Formula, Symmetry, Theory, Heat capacity at constant pressure at 300 K by PBEsol [J/(mol K)]
cubic OsTa3, "Pm-3n, #223", "PBEsol, quasi-harmonic to first order, at constant pressure", 98.0